DFT results

Cu2SrGeS4 (space group P3221) was studied in r2SCAN (remark: without LO-TO splitting), where its top zone-centre optical mode equals 401 cm-1.